Simulation summary

Task: estimate the r2SCAN with HSE06 band edges result for a Na self-interstitial (Na(i)) in NaErO2 [C2/c] (remark: further charges may be stable).
Answer: unpaired-electron count n_unp at a net charge of +1 0.00 and unpaired-electron count n_unp at a net charge of 0 1

Q: What does r2SCAN with HSE06 band edges give for a Be-site vacancy (VBe) in Be2Sn2As3P [C2] (remark: further charges may be stable)?
A: The unpaired-electron count n_unp at a net charge of +2 is 0.00, the unpaired-electron count n_unp at a net charge of +1 is 1, the unpaired-electron count n_unp at a net charge of 0 is 0.00 and the unpaired-electron count n_unp at a net charge of -2 is 0.00.

Q: What does r2SCAN with HSE06 band edges give for an O-site vacancy (VO) in RbTmO2 [R-3m] (remark: further charges may be stable)?
A: The unpaired-electron count n_unp at a net charge of +2 is 0.00, the unpaired-electron count n_unp at a net charge of +1 is 1 and the unpaired-electron count n_unp at a net charge of 0 is 0.00.

Q: What does r2SCAN with HSE06 band edges give for a Ga antisite on the P site (GaP) in Sr3Ga2P4 [C2/c] (Wyckoff position 8f (0.12, 0.32, 0.02))?
A: The unpaired-electron count n_unp at a net charge of +2 is 0.00, the unpaired-electron count n_unp at a net charge of -1 is 1 and the unpaired-electron count n_unp at a net charge of -2 is 0.00.

Q: What does r2SCAN with HSE06 band edges give for interstitial Cu (Cu(i)) in ReO3-type uranium(VI) oxide (remark: further charges may be stable; The perfect crystal gains by a distortion that a defect or a carrier set off in another calculation, so it is probably unstable at 0 K, and these numbers are for the undistorted form)?
A: The unpaired-electron count n_unp at a net charge of +3 is 0.00, the unpaired-electron count n_unp at a net charge of +2 is 1, the unpaired-electron count n_unp at a net charge of +1 is 0.00 and the unpaired-electron count n_unp at a net charge of 0 is 1.

Task: estimate the r2SCAN+rVV10 with HSE06 band edges result for C replacing O (CO) in lead hydroxychloride [C2/m].
Answer: unpaired-electron count n_unp at a net charge of +4 0.00, unpaired-electron count n_unp at a net charge of +3 1, unpaired-electron count n_unp at a net charge of +2 0.00, unpaired-electron count n_unp at a net charge of +1 1, unpaired-electron count n_unp at a net charge of 0 0.00 and unpaired-electron count n_unp at a net charge of -1 1

Q: What does r2SCAN with HSE06 band edges give for an O self-interstitial (O(i)) in AgBiCr2O8 [I-4] (remark: By its imaginary polar vibration the perfect crystal would distort at 0 K, and these numbers are for the undistorted form)?
A: The unpaired-electron count n_unp at a net charge of 0 is 0.00 and the unpaired-electron count n_unp at a net charge of -2 is 0.00.

Task: estimate the r2SCAN with HSE06 band edges result for a Ge antisite on the Mg site (GeMg) in magnesium germanium nitride [Cm] (2a site at (0, 0, 0)) (remark: further charges may be stable).
Answer: unpaired-electron count n_unp at a net charge of +2 0.00 and unpaired-electron count n_unp at a net charge of +1 1

Q: What does r2SCAN with HSE06 band edges give for a W antisite on the Sr site (WSr) in Ba2SrWO6 [C2/m] (remark: further charges may be stable)?
A: The unpaired-electron count n_unp at a net charge of +5 is 1, the unpaired-electron count n_unp at a net charge of +4 is 0.00 and the unpaired-electron count n_unp at a net charge of +3 is 1.

Task: estimate the r2SCAN with HSE06 band edges result for a P antisite on the Si site (PSi) in KSi2P3 [C2/c] (Wyckoff position 8f (0.22, 0.44, 0.63)).
Answer: unpaired-electron count n_unp at a net charge of +1 0.00 and unpaired-electron count n_unp at a net charge of 0 1

Task: estimate the r2SCAN with HSE06 band edges result for La replacing Hg (LaHg) in Mg2HgZnS4 [I-42m] (remark: further charges may be stable).
Answer: unpaired-electron count n_unp at a net charge of +1 0.00 and unpaired-electron count n_unp at a net charge of 0 1

Task: estimate the r2SCAN+rVV10 with HSE06 band edges result for interstitial H in PtO2 [P63mc].
Answer: unpaired-electron count n_unp at a net charge of +1 0.00, unpaired-electron count n_unp at a net charge of 0 1 and unpaired-electron count n_unp at a net charge of -1 0.00

Task: estimate the r2SCAN with HSE06 band edges result for interstitial Mo in wolframite-type MgMoO4 [P2/c] (remark: further charges may be stable).
Answer: unpaired-electron count n_unp at a net charge of +6 0.00, unpaired-electron count n_unp at a net charge of +5 1, unpaired-electron count n_unp at a net charge of +4 0.00, unpaired-electron count n_unp at a net charge of +2 0.00, unpaired-electron count n_unp at a net charge of +1 1 and unpaired-electron count n_unp at a net charge of 0 0.00

Task: estimate the r2SCAN with HSE06 band edges result for Ge on Se's site in Ga2GeSe [I-42d] (remark: further charges may be stable).
Answer: unpaired-electron count n_unp at a net charge of 0 0.00, unpaired-electron count n_unp at a net charge of -1 1 and unpaired-electron count n_unp at a net charge of -2 0.00

Task: estimate the r2SCAN with HSE06 band edges result for W replacing Ta (WTa) in wolframite-type scandium tantalate.
Answer: unpaired-electron count n_unp at a net charge of +1 0.00, unpaired-electron count n_unp at a net charge of 0 1, unpaired-electron count n_unp at a net charge of -2 1 and unpaired-electron count n_unp at a net charge of -3 0.00

Task: estimate the r2SCAN with HSE06 band edges result for Na replacing Ba (NaBa) in post-aragonite barium carbonate (remark: further charges may be stable).
Answer: unpaired-electron count n_unp at a net charge of 0 1 and unpaired-electron count n_unp at a net charge of -1 0.00

Q: What does r2SCAN with HSE06 band edges give for a Nb antisite on the Cu site (NbCu) in sulvanite copper niobium sulfide [P-43m]?
A: The unpaired-electron count n_unp at a net charge of +2 is 0.00, the unpaired-electron count n_unp at a net charge of +1 is 1 and the unpaired-electron count n_unp at a net charge of -1 is 1.

Q: What does r2SCAN with HSE06 band edges give for Mn replacing Ca (MnCa) in BaCaO2 [Pnma]?
A: The unpaired-electron count n_unp at a net charge of +3 is 2, the unpaired-electron count n_unp at a net charge of +2 is 3, the unpaired-electron count n_unp at a net charge of +1 is 4 and the unpaired-electron count n_unp at a net charge of 0 is 5.

Task: estimate the r2SCAN with HSE06 band edges result for O vacancy in Nb2MoO8 [P1] (site 1a at 1.0 0.55 0.0) (remark: further charges may be stable).
Answer: unpaired-electron count n_unp at a net charge of +2 0.00 and unpaired-electron count n_unp at a net charge of +1 1

Q: What does r2SCAN with HSE06 band edges give for Cl on O's site in LaAlO3 [Cmcm] (site 8f at 0 0.31 0.09) (remark: further charges may be stable)?
A: The unpaired-electron count n_unp at a net charge of +1 is 0.00 and the unpaired-electron count n_unp at a net charge of 0 is 1.

Q: What does r2SCAN+rVV10 with HSE06 band edges give for Ag vacancy in Rb2AgAs3Se6 [P21/c] (remark: further charges may be stable)?
A: The unpaired-electron count n_unp at a net charge of 0 is 1 and the unpaired-electron count n_unp at a net charge of -1 is 0.00.

Q: What does r2SCAN+rVV10 with HSE06 band edges give for a Se antisite on the Hg site (SeHg) in HgZn2Se3 [Cc] (remark: further charges may be stable)?
A: The unpaired-electron count n_unp at a net charge of +2 is 0.00, the unpaired-electron count n_unp at a net charge of +1 is 1, the unpaired-electron count n_unp at a net charge of 0 is 0.00 and the unpaired-electron count n_unp at a net charge of -2 is 0.00.

Task: estimate the r2SCAN with HSE06 band edges result for interstitial Fe (Fe(i)) in magnesium oxide (remark: further charges may be stable).
Answer: unpaired-electron count n_unp at a net charge of +3 5, unpaired-electron count n_unp at a net charge of +2 4, unpaired-electron count n_unp at a net charge of +1 3 and unpaired-electron count n_unp at a net charge of 0 2

Task: estimate the r2SCAN with HSE06 band edges result for Sn replacing Sb (SnSb) in RbSbBrF3 [P-1].
Answer: unpaired-electron count n_unp at a net charge of +1 0.00, unpaired-electron count n_unp at a net charge of 0 1 and unpaired-electron count n_unp at a net charge of -1 0.00